Formula  Space group  Method  Result
Rb<sub>2</sub>PtS<sub>2</sub>  Immm, orthorhombic  PET-OMat-S+D3(BJ) (machine-learned potential)  conventional cell volume 257.8 Å³; number of atoms in the cell 10
Zn3ScN3  R-3  r2SCAN meta-GGA  conventional cell volume (hexagonal axes) 483.8 Å³; number of formula units Z 6